Calculations on orthorhombic BaTiO₃(100) covered by FeAs₂(101) with r2SCAN+rVV10 yield an interface separation energy of 1.26 J m⁻², a minimum atom–atom distance between film and substrate of 1.90 Å and an interfacial dipole of 0.495 eV.